DFT results

| Compound | Symmetry | System | Method | Remark | Magnetization M [Bohr magnetons per atom] |
|---|---|---|---|---|---|
| Rb5RuO4F2 | Amm2 | - | DFT (r2SCAN) | - | 0.00 |
| LaFeGe3 | Cmmm | - | DFT (r2SCAN) | - | 0.00 |
| VMo | Fd-3m | (001) facet, 10.6 Å slab | DFT (PBEsol) | doubtful | 0.29 |
| SmNiB4 | Pbam | - | DFT (r2SCAN) | 4f moments left out | 0.00 |
| MgTi2In3 | P4/mmm | - | DFT (r2SCAN) | - | 0.00 |
| Ti3Zn2O | P4_132 | - | DFT (r2SCAN) | the magnetic order is undecided | 0.26 |
| CrIr5 | P4/mmm | (110) surface, 5.7 Å film | EV93 | - | 0.33 |
| MoRuNiAl | F-43m | on the lattice of TiRuNiAl | DFT (r2SCAN) | - | 0.33 |